crystal & symmetry & theory & result \\
\hline
Cs2NiPuO6 & P-3m1, no. 164 & r2SCAN+U & energy above the hull (EAH) 179 meV atom⁻¹; ρ 5.70 g/cm³ \\
V2GaN MAX phase & - & r2SCAN + spin-orbit coupling & local orbital moment on V for spin quantisation along the c axis -0.010 μB \\